With DFT-r2SCAN, we obtain for RhNi (No. 123) a magnetic polarization (J = μ_0M) from r2SCAN of 0.86 T, a μ0H_a (r2SCAN, self-consistent) of 10.5 T, a theoretical limit of the maximum energy product (self-consistent r2SCAN) of 147 kJ/m³ and a magnetic hardness parameter κ (self-consistent r2SCAN) of 2.47. Calculations on SnNbMo2S8 (No. 38) (-2.4% uniaxial deformation along [001], cell otherwise fixed) with GFN1-xTB (tight binding) yield a theoretical electronic band gap of 0.00 eV.